Computed values

| formula | symmetry | theory | result |
|---|---|---|---|
| ordered ZnSe0.5S0.5 | P-4m2 | PBEsol+U+D4 | cell volume 164.1 Å³; number of atoms in the cell 8; volume per atom 20.51 Å³ |
| hafnium tin oxide HfSnO4 | Pmma | DFT-PBEsol | cell volume V 244.0 Å³; number of formula units Z 2; volume per atom 20.33 Å³ |
| K2NiF4-type dicalcium silicate | - | SevenNet-l3i5 (machine-learned potential) | unit cell volume (14 atoms) 152.8 Å³ |
| ZrP2Se6 | R3 | r²SCAN+rVV10 | cell volume V (hexagonal axes) 733.0 Å³; number of formula units Z 3 |
| Mg2SiGeAs4 | I-4 | B1WC | cell volume 377.6 Å³; number of formula units Z 2; volume per atom 23.60 Å³ |
| AgCu9 intermetallic | Pmmm | EAM (force field) | cell volume V 124.4 Å³; number of atoms in the cell 10 |
| TaNbC2 | P-6m2 | DFT-PBE | unit cell volume 44.84 Å³; number of formula units Z 1 |
| Ag2BiPO6 | R3 | DFT (LDA) | unit cell volume (hexagonal axes) 363.8 Å³; number of atoms in the cell 30 |
| palladium nickel telluride PdNiTe4 | P2/m | DFT-PBE | volume of the unit cell (Z = 1) 149.9 Å³ |
| Li2ZnSnS3Se | P1 | DFT-r2SCAN | conventional cell volume (Z = 1) 177.2 Å³ |
| zinc manganese germanide Zn2MnGe2 | Imm2 | PET-OMat-S (machine-learned potential) | unit cell volume 182.7 Å³; number of atoms in the cell 10; volume per atom 18.27 Å³ |
| lithium scandium rhodium antimonide LiScRhSb | F-43m | DFT-PBEsol | cell volume (Z = 4) 257.2 Å³ |
| β-MgPd3 | Pm-3m | DFT-r2SCAN | unit cell volume 60.71 Å³; number of formula units Z 1 |
| Sc4InN5 | R-3m | PET-MAD-S 1.6 (machine-learned potential) | cell volume (hexagonal axes) 345.3 Å³; number of formula units Z 3 |
| lanthanum manganese iron silicide La2MnFeSi4 | Amm2 | DFT-r2SCAN | volume of the unit cell 305.3 Å³; number of atoms in the cell 16 |
| NaCdTa2S4 | R-3m | DFT-r2SCAN | cell volume (hexagonal axes) 459.6 Å³; number of formula units Z 3 |
| MnFe3Ni12 | P4/mmm | CHGNet 0.3.0 (machine-learned potential) | conventional cell volume (Z = 1) 175.9 Å³; volume per atom 11.00 Å³ |
| Mo3WSe8 | Imm2 | rVV10 | volume of the unit cell 512.4 Å³; number of formula units Z 2 |
| K2TiBr4I2 | C2/m | BEEF-vdW | unit cell volume (18 atoms) 675.7 Å³ |
| cubic cesium lead chloride | Pm-3m | vdW-DF-cx | unit cell volume 181.9 Å³; number of formula units Z 1 |
| sodium gold aluminum selenide NaAuAl2Se4 | I-4 | DFT-r2SCAN | unit cell volume 403.6 Å³; number of atoms in the cell 16 |
| CdAl4O7 | C2/c | rSCAN | volume of the unit cell 582.5 Å³; number of atoms in the cell 48 |
| Ti3WNi2 intermetallic | P4/mmm | DFT-PBEsol | cell volume 83.86 Å³; number of atoms in the cell 6 |
| tantalum niobium oxide TaNbO5 | Pm | PET-OMAD-S (machine-learned potential) | cell volume V 96.41 Å³; number of atoms in the cell 7 |
| RuFe2Pt intermetallic | P4/mmm | PET-OMat-S (machine-learned potential) | unit cell volume (4 atoms) 52.69 Å³ |
| CuMg4O5 | C2/m | DFT-r2SCAN | unit cell volume 187.6 Å³; number of formula units Z 2 |
| V5ReRu4 | P4/mmm | rev-vdW-DF2 | cell volume 134.4 Å³; number of formula units Z 1 |
| YZrPt2 intermetallic | Amm2 | DFT-PBEsol | volume of the unit cell 159.0 Å³; number of formula units Z 2; volume per atom 19.88 Å³ |
| silver zinc bromide Ag2ZnBr4 | I-4 | DFT-PBEsol | unit cell volume 394.0 Å³; number of formula units Z 2 |
| YCoIn2 intermetallic | Cmcm | AM05 | cell volume V (16 atoms) 319.2 Å³ |
| In2Pb4Sn intermetallic | R-3m | DFT (LDA) | unit cell volume (hexagonal axes, 21 atoms) 578.6 Å³; volume per atom 27.55 Å³ |
| SrRh2Ga2 intermetallic | I4/mmm | DFT-r2SCAN | unit cell volume 192.3 Å³; number of atoms in the cell 10; volume per atom 19.23 Å³ |